With r2SCAN and r2SCAN+rVV10, we obtain for In2GaF5 in C2/c a static relative permittivity of 21.7.
Calculations on MgCoCrS4 in Imma with r2SCAN and HSE06 yield a static relative permittivity of 9.7.
Calculations on Cs2NaSmCl6 in Fm-3m with r2SCAN and r2SCAN+rVV10 (remark: has imaginary modes) yield a static relative permittivity of 8.2.
With r2SCAN+U and HSE06, we obtain for Co3B7O13Cl in R3c a static relative permittivity of 7.8.
Calculations on Rb2Cd2F4BrCl in I4mm (at 2 GPa) with r²SCAN yield a static relative permittivity of 6.1.
With r2SCAN and r2SCAN+rVV10, we obtain for MgZnSe2 in I-42d a static relative permittivity of 7.9.
With r2SCAN and r2SCAN+rVV10, we obtain for BaCaZnP2 in Cmc2_1 a static relative permittivity of 17.1.
Calculations on Sr3MnTi2O9 in P-3m1 with r2SCAN+U and HSE06 yield a static relative permittivity of 75.5.